First-principles data

We ran r2SCAN on NaLi2As [I-4m2] and found that its total spin moment is 0.00 μB/formula unit. When InGeS [R-3m] is calculated with r2SCAN+rVV10, the magnetic moment is 0.00 μB/formula unit. We ran r2SCAN+rVV10 on Zr2NS2Cl [P-3m1] and found that its magnetic moment is 0.00 μB per formula unit. When GdNiO3 [R-3c] is calculated with r2SCAN+U, the magnetic moment is 8.0 μB per formula unit. When La2FeTl10 [I4/mmm] is calculated with PBE, the magnetic moment per formula unit is 0.00 μB. We ran r2SCAN on HgCdAs2P2 [P41] and found that its total magnetic moment per formula unit is 0.00 μ_B. When CsBaSrReO6 [Pc] is calculated with r2SCAN, the total spin moment per formula unit is 0.00 μB. We ran r2SCAN on Sr3In4Ga2As6 [C2/c] and found that its total magnetic moment per formula unit is 0.00 μ_B. We ran r2SCAN+D4 on SeBr3Cl [I-43m] and found that its total magnetization is 0.00 μB per formula unit. We ran PBE0 on BaYb2F6 [P-62m] and found that its magnetic moment per formula unit is 0.00 μB. When Mg2Al2Se4S [P-3m1] is calculated with r2SCAN+rVV10, the magnetic moment is 0.00 μB/formula unit. When Li2NiF5 [Cm] is calculated with r2SCAN+U, the magnetic moment is 0.00 μB per formula unit. We ran r2SCAN on WFeIr2 [Pmmm] and found that its total magnetic moment per formula unit is 2.8 μB. When Hf3Ge [I-4] is calculated with r2SCAN, the total magnetization is 0.00 μB per formula unit. When FeNbSe3 [P-31c] is calculated with r2SCAN+rVV10, the net magnetic moment is 0.59 μB/formula unit. We ran r2SCAN on MgNiPt2B [P-62m] and found that its total magnetic moment per formula unit is 0.00 μ_B.